DFT results

Compound & Space group & System & Method & Remark & Result \\
\hline
BaMg3(CO3)4 & R32 & substitutional N on the O site (N_{O}), at (0.59, 0, 0.5), Wyckoff 9e, for the growth condition that minimizes the defect's E_f & r2SCAN with HSE06 band edges & - & formation energy with Fermi level at valence band top (charge +1) 2.65 eV; formation energy with Fermi level at valence band top (charge 0) 2.83 eV; formation energy with Fermi level at valence band top (charge -1) 5.43 eV \\
SrTiN2 & P4/nmm & Ti vacancy defect (v_{Ti}), at the allowed chemical potentials that minimize its formation energy & r2SCAN with HSE06 band edges & - & formation energy with Fermi level at valence band top (charge +2) 3.00 eV; formation energy with Fermi level at valence band top (charge -3) 9.11 eV; formation energy with Fermi level at valence band top (charge -4) 11.02 eV \\
BaSbO2Cl & Cmcm & O on the Cl site (O_{Cl}), at the allowed chemical potentials that minimize its formation energy & r2SCAN with HSE06 band edges & further charges may be stable & formation energy with Fermi level at valence band top (charge -1) 3.07 eV \\
Cu2MgSnTe4 & I-4 & Cu vacancy defect (v_{Cu}), 2c site (0, 0.5, 0.25), most favorable growth conditions for this defect & r2SCAN+rVV10 with HSE06 band edges & - & formation energy with Fermi level at valence band top (charge 0) 0.63 eV; formation energy with Fermi level at valence band top (charge -1) 0.68 eV \\
InVO4-III & - & substitutional N on the O site (N_{O}), Wyckoff position 8g (0.24, 0.98, 0.25), chemical potential limit giving the lowest defect formation energy & r2SCAN with HSE06 band edges & - & formation energy with Fermi level at valence band top (charge +1) 2.62 eV; formation energy with Fermi level at valence band top (charge 0) 3.48 eV; formation energy with Fermi level at valence band top (charge -1) 5.78 eV \\
TiO2-B & - & substitutional Ga on the Ti site (Ga_{Ti}), Wyckoff 4i, x = 0.19, y = 0, z = 0.78, growth conditions giving the defect its lowest formation energy & r2SCAN with HSE06 band edges & further charges may be stable & formation energy with Fermi level at valence band top (charge 0) 1.88 eV; formation energy with Fermi level at valence band top (charge -1) 2.97 eV \\
enargite Cu3AsS4 & - & As interstitial (As_{i}), at the allowed chemical potentials that minimize its formation energy & r2SCAN with HSE06 band edges & further charges may be stable & formation energy with Fermi level at valence band top (charge +1) 2.80 eV; formation energy with Fermi level at valence band top (charge -1) 3.46 eV \\
Se2S & C2 & Se vacancy, in the growth that favours it most & r2SCAN+rVV10 with HSE06 band edges & From another starting structure this defect rearranged the whole cell, so a lower form exists, its energies are upper limits, and its levels may be wrong & formation energy with Fermi level at valence band top (charge +2) 1.38 eV; formation energy with Fermi level at valence band top (charge +1) 1.12 eV; formation energy with Fermi level at valence band top (charge 0) 1.36 eV; formation energy with Fermi level at valence band top (charge -1) 2.14 eV; formation energy with Fermi level at valence band top (charge -2) 3.53 eV \\
CdGaAsS & R3m & As vacancy defect (v_{As}), at the allowed chemical potentials that minimize its formation energy & r2SCAN with HSE06 band edges & further charges may be stable & formation energy with Fermi level at valence band top (charge +3) 1.03 eV; formation energy with Fermi level at valence band top (charge +2) 1.75 eV; formation energy with Fermi level at valence band top (charge +1) 1.80 eV; formation energy with Fermi level at valence band top (charge 0) 2.71 eV; formation energy with Fermi level at valence band top (charge -1) 3.89 eV; formation energy with Fermi level at valence band top (charge -2) 5.47 eV \\
MoO3-II & - & substitutional N on the O site (N_{O}), 2e site (0.23, 0.25, 0.45), in equilibrium with the decomposition products of the host & r2SCAN+rVV10 with HSE06 band edges & further charges may be stable & formation energy with Fermi level at valence band top (charge +3) -0.84 eV; formation energy with Fermi level at valence band top (charge +2) 0.86 eV; formation energy with Fermi level at valence band top (charge +1) 2.50 eV; formation energy with Fermi level at valence band top (charge -1) 6.66 eV \\
trirutile-type MgTa2O6 & - & Ta interstitial (Ta_{i}), at the allowed chemical potentials that minimize its formation energy & r2SCAN with HSE06 band edges & - & formation energy with Fermi level at valence band top (charge -1) 7.49 eV \\
BeCN2 & I-4m2 & substitutional S on the N site (S_{N}), assuming phase equilibrium with the bulk decomposition products & r2SCAN with HSE06 band edges & - & formation energy with Fermi level at valence band top (charge +1) 1.12 eV; formation energy with Fermi level at valence band top (charge 0) 3.68 eV; formation energy with Fermi level at valence band top (charge -1) 5.55 eV; formation energy with Fermi level at valence band top (charge -2) 9.89 eV; formation energy with Fermi level at valence band top (charge -3) 15.21 eV \\
Sn3O4 & P4_2/mbc & substitutional F on the O site (F_{O}), Wyckoff position 8g (0.33, 0.83, 0.25), chemical potential limit giving the lowest defect formation energy & r2SCAN with HSE06 band edges & - & formation energy with Fermi level at valence band top (charge +1) -0.55 eV; formation energy with Fermi level at valence band top (charge -1) 2.79 eV \\
stibioclaudetite (SbAsO3) & - & Sb interstitial (Sb_{i}), at the allowed chemical potentials that minimize its formation energy & r2SCAN+rVV10 with HSE06 band edges & - & formation energy with Fermi level at valence band top (charge +2) 0.10 eV; formation energy with Fermi level at valence band top (charge -2) 11.26 eV \\
Au2O(SeO3)2 & Pba2 & Cu at an interstitial site (Cu_{i}), assuming phase equilibrium with the bulk decomposition products & r2SCAN+rVV10 with HSE06 band edges & further charges may be stable & formation energy with Fermi level at valence band top (charge +2) -0.59 eV \\
Zn2SiO4 phase III & - & substitutional Cl on the O site (Cl_{O}), defect on 8d at 0.16, 0.55, 0.8, under the growth conditions where it forms most easily & r2SCAN with HSE06 band edges & - & formation energy with Fermi level at valence band top (charge +1) -1.54 eV; formation energy with Fermi level at valence band top (charge 0) 3.04 eV; formation energy with Fermi level at valence band top (charge -1) 7.76 eV \\
MgZn3Se4 & I-42m & Pm on Zn's site, site 4d at 0 0.5 0.25, in the growth that favours it most & r2SCAN with HSE06 band edges & - & formation energy with Fermi level at valence band top (charge +1) -0.27 eV; formation energy with Fermi level at valence band top (charge 0) 2.38 eV; formation energy with Fermi level at valence band top (charge -1) 5.50 eV \\
In2TeSe2 & I41md & N on Se's site, in the growth that favours it most & r2SCAN+rVV10 with HSE06 band edges & - & formation energy with Fermi level at valence band top (charge 0) 3.10 eV; formation energy with Fermi level at valence band top (charge -1) 3.95 eV \\
10H-SiC & P3m1 & Al on C's site, site 1b at 1/3 2/3 0.18, in the growth that favours it most & r2SCAN with HSE06 band edges & - & formation energy with Fermi level at valence band top (charge +2) 5.02 eV; formation energy with Fermi level at valence band top (charge +1) 5.87 eV; formation energy with Fermi level at valence band top (charge -1) 9.70 eV \\
Ba2Si5N8 & Pmn2_1 & substitutional C on the N site (C_{N}), Wyck. 2a, frac. coords. 0 0.58 0.1, most defect-favoring growth limit & r2SCAN with HSE06 band edges & further charges may be stable & formation energy with Fermi level at valence band top (charge 0) 1.56 eV; formation energy with Fermi level at valence band top (charge -1) 3.00 eV \\
BaLa2O4 & Pnma & interstitial La, in the growth that favours it most & r2SCAN with HSE06 band edges & further charges may be stable & formation energy with Fermi level at valence band top (charge +3) -6.24 eV \\
pyrite-type CdS2 & Pa-3 & Cd vacancy, in the growth that favours it most & r2SCAN with HSE06 band edges & further charges may be stable & formation energy with Fermi level at valence band top (charge -2) 1.91 eV \\
ordered In1.5Ga0.5O3 & R-3 & substitutional Mg on the Ga site (Mg_{Ga}), Wyck. 3a, frac. coords. 0 0 0, most defect-favoring growth limit & r2SCAN with HSE06 band edges & - & formation energy with Fermi level at valence band top (charge +1) 2.28 eV; formation energy with Fermi level at valence band top (charge 0) 2.33 eV; formation energy with Fermi level at valence band top (charge -1) 3.08 eV \\
Zr3N4 & Pnma & Zr vacancy defect (v_{Zr}), 4c site (0.23, 0.25, 0.85), in equilibrium with the host's decomposition products & r2SCAN with HSE06 band edges & - & formation energy with Fermi level at valence band top (charge +2) 4.43 eV; formation energy with Fermi level at valence band top (charge +1) 5.78 eV; formation energy with Fermi level at valence band top (charge 0) 6.60 eV; formation energy with Fermi level at valence band top (charge -1) 7.41 eV; formation energy with Fermi level at valence band top (charge -4) 8.90 eV \\
TbPO4 & I41/amd & interstitial H, in the growth that favours it most & r2SCAN with HSE06 band edges & - & formation energy with Fermi level at valence band top (charge +1) -1.75 eV; formation energy with Fermi level at valence band top (charge 0) 3.65 eV; formation energy with Fermi level at valence band top (charge -1) 7.74 eV \\
ZnSnSb2 & I-42d & Sb on the Zn site (Sb_{Zn}), at the allowed chemical potentials that minimize its formation energy & r2SCAN+rVV10 with HSE06 band edges & further charges may be stable & formation energy with Fermi level at valence band top (charge +2) 1.36 eV \\
Ba3CdTa2O9 & P-3m1 & F on O's site, site 6i at 0.18 0.82 0.69, in the growth that favours it most & r2SCAN with HSE06 band edges & further charges may be stable & formation energy with Fermi level at valence band top (charge +1) -2.57 eV \\
GaSe & C2/m & substitutional Sb on the Se site (Sb_{Se}), Wyckoff 4i, x = 0.34, y = 0, z = 0.32, growth conditions giving the defect its lowest formation energy & r2SCAN+rVV10 with HSE06 band edges & further charges may be stable & formation energy with Fermi level at valence band top (charge 0) 1.15 eV; formation energy with Fermi level at valence band top (charge -1) 1.69 eV \\
SrCuInS3 & P2_1/m & H at an interstitial site (H_{i}), at the allowed chemical potentials that minimize its formation energy & r2SCAN with HSE06 band edges & - & formation energy with Fermi level at valence band top (charge +1) 0.82 eV; formation energy with Fermi level at valence band top (charge 0) 2.12 eV; formation energy with Fermi level at valence band top (charge -1) 3.50 eV \\
HfI4 & C2/c & interstitial Li, in the growth that favours it most & r2SCAN+rVV10 with HSE06 band edges & further charges may be stable & formation energy with Fermi level at valence band top (charge +1) -1.54 eV; formation energy with Fermi level at valence band top (charge 0) 0.59 eV \\
Y2(CN2)3 & R-3c & N vacancy defect (v_{N}), assuming phase equilibrium with the bulk decomposition products & r2SCAN with HSE06 band edges & - & formation energy with Fermi level at valence band top (charge +1) -0.81 eV; formation energy with Fermi level at valence band top (charge 0) 2.98 eV; formation energy with Fermi level at valence band top (charge -1) 7.24 eV; formation energy with Fermi level at valence band top (charge -2) 12.13 eV; formation energy with Fermi level at valence band top (charge -3) 17.20 eV \\
La3ZnGaSe7 & P6_3 & substitutional Mg on the Ga site (Mg_{Ga}), at the allowed chemical potentials that minimize its formation energy & r2SCAN+rVV10 with HSE06 band edges & further charges may be stable & formation energy with Fermi level at valence band top (charge +1) 2.18 eV; formation energy with Fermi level at valence band top (charge 0) 1.73 eV; formation energy with Fermi level at valence band top (charge -1) 1.93 eV \\